When InAgTe2 in P-4m2 is calculated with r²SCAN+rVV10, the cell volume is 133.6 Å³ and the number of formula units Z is 1. When ZnAgYLa in F-43m is calculated with mBEEF, the cell volume (16 atoms) is 406.6 Å³. When TiSiO4 in F-43m is calculated with LDA+U, the cell volume (24 atoms) is 493.8 Å³. When Ti2Nb2CN3 in P4/mmm is calculated with MACE-MPA-0 (machine-learned potential), the cell volume is 83.35 Å³ and the number of formula units Z is 1. When AuAgCs3I in I4/mmm is calculated with AM05, the cell volume (24 atoms) is 1039 Å³ and the volume per atom is 43.28 Å³. When La2Mn3Cu9Sb7 in P-6 is calculated with DFT-r2SCAN, the cell volume (21 atoms) is 402.4 Å³. When Nb3V in Fm-3m is calculated with OFR2, the cell volume (16 atoms) is 265.2 Å³. When MgVCr2C2 in P63/mmc is calculated with DFT-r2SCAN, the cell volume (12 atoms) is 137.8 Å³. We ran r²SCAN+rVV10 on Au3Ti2Mg in P4/mmm and found that its cell volume is 101.5 Å³ and its number of formula units Z is 1. When Al3YIn2N6 in Cm is calculated with PET-MAD-S 1.6+D3(BJ) (machine-learned potential), the cell volume (Z = 2) is 313.0 Å³. We ran OFR2 on Cr3C2 in Pnma and found that its cell volume (20 atoms) is 172.6 Å³. When SrLi2Pt in Cmcm is calculated with PET-OMat-S (machine-learned potential), the cell volume is 367.1 Å³ and the number of formula units Z is 4.